Computed values

Formula  Space group  Case  Theory  Result
Ge2MoO6  No. 15  -  r2SCAN+U  bulk modulus B 81 GPa
L10 NiPd  -  double counting: fixed, kelvin: 600  PBEsol+DMFT at 600 K with a fixed double counting  relative DMFT spectral weight of the magnetic ions at the poorer gap edge (taken as 0 for no gap or a gap set by a wide band) 0.00 %